{"compound": "BiInO3 (010) [Pna21] covered by BaBiO3 (10-1) [C2/m]", "method": "r²SCAN+rVV10", "work of separation [J m-2]": 1.48, "shortest distance across the interface [Å]": 2.09, "interface dipole potential [eV]": -0.776}
{"compound": "tetragonal lithium manganese tin selenide (Li2MnSnSe4)", "space_group": "#82", "system": "ε_biax = +3% in the (110) plane", "method": "HSE12s", "net spin moment [μ_B/atom]": 0.00}
{"compound": "tetragonal calcium silver gold germanide (Ca2AgAu3Ge4)", "space_group": "#115", "method": "r2SCAN", "color coordinate L*": 75, "a*": 10, "colour coordinate b*": 9, "CIELAB chroma C*": 14}
{"compound": "SrAuSn", "space_group": "P-6m2", "method": "r2SCAN", "unscreened intraband plasma energy [eV]": 4.48, "unscreened plasma energy (minimum over polarisation directions) [eV]": 3.59, "position of the lowest plasmon resonance [eV]": 2.31, "width of the transparent window on the high-energy side of the plasmon [eV]": 0.13, "absorptance averaged over the solar spectrum in the opaque limit [%]": 44}
{"compound": "Ca2Ge (100) [Pnma] covered by ThNiSn (100) [F-43m]", "method": "r²SCAN+rVV10", "work of separation [J m-2]": 1.41, "shortest distance across the interface [Å]": 2.43, "interface dipole potential [eV]": 1.52}
{"compound": "C7H7N5O3", "space_group": "P-1", "method": "r²SCAN+rVV10 shifted to the HSE06 gap", "index of refraction at 589 nm along a principal axis tilted 21° from a": 1.58, "principal refractive index at 589 nm (12° from b)": 1.98, "principal index of refraction at λ = 589 nm with vibration direction 13° from c": 2.03}
{"compound": "monoclinic KUSiO5", "space_group": "#15", "method": "r²SCAN+U", "average Bader volume of K [Å3]": 18.8, "average Bader volume of U [Å3]": 15.7, "average Bader volume of Si [Å3]": 2.9, "average Bader volume of O [Å3]": 16.7}
{"compound": "monoclinic NiSeO3·2H2O", "space_group": "#14", "method": "HSE06", "computed minimum direct band gap [eV]": 5.52}